{"compound": "NbVW", "space_group": "Imma", "method": "r2SCAN", "zz component of the Nb electric-field-gradient tensor in its principal axis system [×10²¹ V/m²]": -0.81, "asymmetry parameter of the electric field gradient at Nb": 0.88, "Nb quadrupolar coupling constant CQ (absolute value) [MHz]": 6.28, "highest Nb NQR frequency [MHz]": 0.978, "zz component of the V electric-field-gradient tensor in its principal axis system [×10²¹ V/m²]": -2.31, "asymmetry parameter of the electric field gradient at V": 0.32}
{"compound": "Na2GeP2", "space_group": "Ibam", "method": "r2SCAN", "zz component of the Na electric-field-gradient tensor in its principal axis system [×10²¹ V/m²]": -1.46, "asymmetry parameter of the electric field gradient at Na": 0.99, "Na quadrupolar coupling constant CQ (absolute value) [MHz]": 3.66, "highest Na NQR frequency [MHz]": 2.11, "zz component of the Ge electric-field-gradient tensor in its principal axis system [×10²¹ V/m²]": -1.46, "asymmetry parameter of the electric field gradient at Ge": 0.93}
{"compound": "Ca2PdSi3", "space_group": "Fmmm", "method": "r2SCAN", "zz component of the Pd electric-field-gradient tensor in its principal axis system [×10²¹ V/m²]": 14.6, "asymmetry parameter of the electric field gradient at Pd": 0.03, "Pd quadrupolar coupling constant CQ (absolute value) [MHz]": 233, "highest Pd NQR frequency [MHz]": 69.9}
{"compound": "KV5S8", "space_group": "Cm", "method": "r2SCAN", "zz component of the K electric-field-gradient tensor in its principal axis system [×10²¹ V/m²]": 1.68, "asymmetry parameter of the electric field gradient at K": 0.83, "K quadrupolar coupling constant CQ (absolute value) [MHz]": 2.45, "highest K NQR frequency [MHz]": 1.36}